DFT results

Task: estimate the HSE06 result for tetragonal La2MnZnAs2S2 in P-4m2 (+0.5% (100) biaxial strain).
Answer: theoretical band gap 0.85 eV

Task: estimate the r2SCAN result for monoclinic Y2Ir2In3 in C2/m.
Answer: ρ × λ (worst axis) 24.1 ×10⁻¹⁶ Ω m²

Q: What does r2SCAN give for orthorhombic IrGa2 in Pnma?
A: The interband contribution to ε_2 at 3 eV is 19 and the interband contribution to ε_2 at 5 eV is 14.

Task: estimate the r2SCAN result for orthorhombic BaCu2As4 in Fddd.
Answer: wavelength of the reflectance dip 450 nm and dip reflectance 40 %